formula, space group, method, Ga-site V_zz [×10²¹ V/m²], η of the EFG at Ga, magnitude of e²qQ/h at the Ga site [MHz], maximum gallium nuclear quadrupole resonance (NQR) frequency [MHz], Ti-site V_zz [×10²¹ V/m²], η of the EFG at Ti
rhombohedral GaTiV2O6, No. 146, r2SCAN+U, 4.19, 0.00, 17.3, 8.65, 0.63, 0.00